Mg2Zn4In3GaO12 [Pm] / LDA / ΔE_mix vs. R3m MgZn2In2O6 and R3m MgZn2Ga2O6 47.02 meV/atom